DFT results

monoclinic Pt$_{3}$Se$_{4}$Te$_{2}$ [C2/m, #12] by GGA-PBE -> volume of the unit cell (Z = 2) 423.0 Å³, volume per atom 23.50 Å³
Er3Ni6Si2 [Im-3m] by r²SCAN -> volume of the unit cell 647.2 Å³, number of atoms in the cell 44, volume per atom 14.71 Å³